Calculated properties

formula, space group, method, calculated minimum direct band gap [eV], calculated band gap including spin-orbit coupling [eV]
SbAsO4, P21/m, HSE06 hybrid DFT, 4.93, 4.66